According to r²SCAN, Ga2BN2P in Imm2 has a volume of the unit cell of 139.2 Å³ and a number of formula units Z of 2. At the PBE level, NiAgCu2 in P2/m shows a volume of the unit cell (4 atoms) of 52.73 Å³. According to PBEsol, AlYLu2O6 in R32 has a volume of the unit cell (hexagonal axes) of 388.8 Å³ and a number of atoms in the cell of 30. At the rVV10 level, MoWSe2Te2 in P3m1 shows a volume of the unit cell of 142.8 Å³ and a number of formula units Z of 1. According to r²SCAN, CuBS2 in C222 has a volume of the unit cell (24 atoms) of 337.9 Å³. At the vdW-DF3-opt2 level, KNb3O8 in Cmcm shows a volume of the unit cell of 722.4 Å³ and a number of atoms in the cell of 48. According to PBE+U, Ba3CrO4F in I4/mcm has a volume of the unit cell of 639.0 Å³ and a number of formula units Z of 4. At the OFR2 level, c-Si shows a volume of the unit cell of 160.0 Å³, a number of atoms in the cell of 8 and a volume per atom of 20.00 Å³. At the PBEsol level, FeCo5Au2N2 in I4/mmm shows a volume of the unit cell of 216.6 Å³, a number of formula units Z of 2 and a volume per atom of 10.83 Å³. According to r2SCAN+rVV10, ScMoSbO6 in Pc has a volume of the unit cell (Z = 4) of 415.1 Å³ and a volume per atom of 11.53 Å³. At the r²SCAN level, PbLaRhTiO6 in Pc shows a volume of the unit cell of 244.6 Å³ and a number of atoms in the cell of 20. At the r²SCAN level, Li2Fe3N3 in Cm shows a volume of the unit cell (Z = 2) of 158.6 Å³.